Calculated properties

| crystal | space group | case | functional | formation energy of the unrelaxed defect [eV] | total magnetic moment change ΔM [μ_B] |
|---|---|---|---|---|---|
| Al4 Ga2 O9 | P-3c1 | V(Ga)⁰ center, gallium chemical potential at its upper limit | r2SCAN meta-GGA | 10.89 | 3 |